CH4LiO3P in P21/c, electrons by r2SCAN + spin-orbit coupling -> thermopower at 600 K for a doping level of 1e+18 cm⁻³ -521 uV/K, thermopower at 600 K for a doping level of 1e+19 cm⁻³ -325 uV/K, thermopower at 600 K for a doping level of 1e+20 cm⁻³ -145 uV/K
BaMgSiS4 in P21/m, holes by r2SCAN + spin-orbit coupling -> thermopower at 600 K for a doping level of 1e+18 cm⁻³ 687 uV/K, thermopower at 600 K for a doping level of 1e+19 cm⁻³ 488 uV/K, thermopower at 600 K for a doping level of 1e+20 cm⁻³ 291 uV/K, thermopower at 600 K for a doping level of 1e+21 cm⁻³ 97 uV/K
ordered Hg0.5Zn0.5Te in No. 115, n-type conduction by r2SCAN + spin-orbit coupling (remark: The undoped crystal's own electrons and holes change the coefficient by 10 μV/K or more up to 10¹⁸ per cm³ at 900 K, and the second set's often at heavier doping and lower temperature too. Those values hang on the gap, and on giving electrons and holes the same relaxation time. r2SCAN usually makes a gap too narrow. HSE06 gives these bands a gap of 0.67 eV) -> thermopower at 600 K for a doping level of 1e+18 cm⁻³ -200 uV/K, thermopower at 600 K for a doping level of 1e+19 cm⁻³ -84 uV/K
AlVO4 in P-1, electrons by HSE06 + spin-orbit coupling (remark: The electrons are so heavy that they may hop rather than move in bands, which the calculation assumes) -> thermopower at 600 K for a doping level of 1e+18 cm⁻³ -851 uV/K, thermopower at 600 K for a doping level of 1e+19 cm⁻³ -653 uV/K, thermopower at 600 K for a doping level of 1e+20 cm⁻³ -454 uV/K, thermopower at 600 K for a doping level of 1e+21 cm⁻³ -256 uV/K